First-principles data

In5AgSr6 (Cmmm); DFT-r2SCAN; Sr 4d partial density of states at the Fermi level per eV per Sr atom: 0.49; Ag 4d partial density of states at the Fermi level per eV per Ag atom: 0.032; In 5s partial density of states at the Fermi level per eV per In atom: 0.048; In 5p partial density of states at the Fermi level per eV per In atom: 0.73